Calculated properties

RbLiI2O6 [Pm]; HSE; mean distance from the Li site to its 12 nearest neighbours: 3.181 Å